Simulation summary

- BaY2Se4 (No. 12): HSEsol enthalpy of formation -2.23 eV/atom